Simulation summary

Crystal	Symmetry	Theory	Result
Hf2FeIr5B2	P4/mbm	r2SCAN	unit cell volume 270.6 Å³; number of atoms in the cell 20
Mn3O4F2	P1	r2SCAN+U	unit cell volume (18 atoms) 188.6 Å³; volume per atom 10.48 Å³
indium(III) nitride	-	r2SCAN+rVV10+SOC	unit cell volume (4 atoms) 61.80 Å³
rock-salt yttrium mononitride	Fm-3m	PET-MAD-S 1.6 (machine-learned potential)	cell volume V (8 atoms) 118.2 Å³
TiIr5	Cmmm	r2SCAN	volume of the conventional unit cell 172.3 Å³; number of formula units Z 2
MgCoGa2	I4/mmm	r2SCAN+rVV10	unit-cell volume (Z = 2) 110.7 Å³; volume per atom 13.84 Å³
Ba2HfTiS6	Fm-3m	r2SCAN	conventional cell volume 944.4 Å³; number of formula units Z 4
ZrAg	R-3m	LDA	unit cell volume (hexagonal axes, Z = 3) 112.2 Å³
InGa3N4	Pm	PET-OMAD-S (machine-learned potential)	volume of the unit cell 98.88 Å³; number of formula units Z 1
MgCu5	C2/m	r2SCAN	unit cell volume 148.8 Å³; number of atoms in the cell 12
BaAl2TeI6	P1	r2SCAN+rVV10	volume of the conventional unit cell 417.8 Å³; number of atoms in the cell 10
zinc(II) selenide	P3m1	r2SCAN	cell volume (16 atoms) 363.9 Å³
HfAg4Zn	F-43m	r2SCAN	unit cell volume (24 atoms) 433.5 Å³
stannic chloride	P2_1/c	r2SCAN+rVV10	cell volume 258.7 Å³; number of formula units Z 2; volume per atom 25.87 Å³
AgZnGa2	Cmcm	HISS	cell volume V (16 atoms) 286.5 Å³
D024 TiPd3	-	vdW-DF-cx	unit cell volume (Z = 4) 232.6 Å³; volume per atom 14.54 Å³
Co8Ir	I4/mmm	r2SCAN	volume of the conventional unit cell (Z = 2) 204.7 Å³
Gd2W3O12	Ia-3d	HSE06	unit cell volume (Z = 8) 2746 Å³
NaMn(SO4)2	P-1	r2SCAN+U	unit cell volume 147.0 Å³; number of formula units Z 1; volume per atom 12.25 Å³
LaAg3B2	P6/mmm	PBE	cell volume V (Z = 1) 97.51 Å³
WGeSi	C2/m	SevenNet-l3i5 (machine-learned potential)	volume of the unit cell (Z = 4) 174.2 Å³
Ac3As2Se	Immm	r2SCAN+rVV10	volume of the unit cell 388.3 Å³; number of formula units Z 2
Sr2CdP2	Cmc2_1	r2SCAN	volume of the conventional unit cell 542.2 Å³; number of atoms in the cell 20
C6H22N2O6P2	P21/c	rVV10	cell volume 626.6 Å³; number of atoms in the cell 76; volume per atom 8.245 Å³
InGa2B2Bi5	R3m	MACE-MPA-0 (machine-learned potential)	cell volume V (hexagonal axes, Z = 3) 847.0 Å³
Co4IrSi10	C2/m	r2SCAN	cell volume V 390.7 Å³; number of formula units Z 2; volume per atom 13.02 Å³
Ag4TeO5	I4/m	PBEsol	conventional cell volume 268.3 Å³; number of atoms in the cell 20; volume per atom 13.41 Å³
RbNaAg2Te2	P-3m1	optB88-vdW	cell volume V (6 atoms) 177.3 Å³
ZrFe2Si2	I4/mmm	r2SCAN	cell volume (Z = 2) 142.7 Å³
Mg3PtPd2	P4/mmm	r2SCAN	unit cell volume 93.52 Å³; number of atoms in the cell 6
Ni3Cu	I4/mmm	PET-OMat-S (machine-learned potential)	cell volume (Z = 2) 87.73 Å³
ordered In0.2Ga0.8Sb	Cm	HSE06	cell volume 602.3 Å³; number of atoms in the cell 20